DFT results

With r2SCAN+rVV10, we obtain for SnSiP (No. 63) an unscreened intraband plasma energy of 4.47 eV, a lowest bare plasma energy over all polarisations of 1.38 eV, a position of the lowest plasmon resonance of 16.09 eV, a solar energy absorption of an opaque layer of 45 %, a visible transmittance T_vis at a film thickness of 10 nm of 24 % and a hyperbolic bandwidth of 1.53 eV. Calculations on Ba2Ag2Au (No. 12) with r2SCAN meta-GGA yield an unscreened intraband plasma energy of 2.68 eV, a lowest bare plasma energy over all polarisations of 2.44 eV, a position of the lowest plasmon resonance of 7.46 eV, a localised surface plasmon Q factor (−ε_1/ε_2) for 633 nm light of 0.56, a solar energy absorption of an opaque layer of 45 % and a visible transmittance T_vis at a film thickness of 10 nm of 44 %. With r2SCAN meta-GGA, we obtain for CaCu5Al2 (No. 71) an unscreened intraband plasma energy of 6.35 eV, a lowest bare plasma energy over all polarisations of 5.53 eV, a position of the lowest plasmon resonance of 12.77 eV, a localised surface plasmon Q factor (−ε_1/ε_2) for 633 nm light of 2.7, a solar energy absorption of an opaque layer of 20 % and a visible transmittance T_vis at a film thickness of 10 nm of 43 %. With r2SCAN meta-GGA, we obtain for TiPt6Sb (No. 123) an unscreened intraband plasma energy of 2.78 eV, a lowest bare plasma energy over all polarisations of 2.65 eV, a position of the lowest plasmon resonance of 12.98 eV, a solar energy absorption of an opaque layer of 42 %, a visible transmittance T_vis at a film thickness of 10 nm of 12 % and a hyperbolic bandwidth of 0.00 eV.